First-principles data

At the r2SCAN+rVV10 with HSE06 band edges level, rhodium(III) oxide (100) on yttrium tantalate (001) shows a VBO (film − the substrate) of 2.06 eV and a CBO (film − the substrate) of -1.01 eV.
According to r2SCAN+rVV10, TlTaO4 [P2/c] has a directional harmonic mean hole mass ⟨1/mh*⟩⁻¹ of 0.970 mₑ.
At the DFT (r2SCAN) level, ZrIrPdSn [F-43m] shows a dip position in the reflection spectrum of 480 nm and a reflectance at the local minimum of the reflection spectrum of 40 %.
At the r2SCAN+U level, FeCm3O6 [Cmc21] shows an electron density-of-states effective mass of 20 mₑ, a NC (300 K) of 2.2e+21 per cm³, a ΔE to next CB (same spin) of 0.00 eV, an effective hole mass of 9.8 mₑ, a hole density-of-states effective mass of 10 mₑ and a valence-band effective DOS at 300 K of 8.4e+20 per cm³.